Formula	Space group	Functional	Result
LaPd$_2$Si$_2$	I4/mmm	GGA-PBE	unit-cell volume (10 atoms) 185.1 Å³
rocksalt yttrium bismuthide	Fm-3m	MACE-MPA-0 (machine-learned potential)	unit cell volume (8 atoms) 256.0 Å³